Computed values

## bismuth manganese sulfide (Bi4MnS7) (C2/m)
r2SCAN+rVV10 results
energy above hull: 5 meV/atom
cohesive energy: 3.49 eV/atom
density: 6.38 g/cm³
formation energy with spin-orbit coupling: -0.451 eV/atom

## ordered Ba0.25Sr0.75S (Cmmm)
r2SCAN+rVV10 results
energy above hull: 16 meV/atom
cohesive energy: 5.01 eV/atom
density: 3.84 g/cm³